Calculated properties

[r2SCAN meta-GGA] GaNiCa (space group P4/nmm, tetragonal): width of the photon-energy range with hyperbolic dispersion = 0.00 eV, average interband dielectric loss factor ε″ over the 800–2500 nm band = 23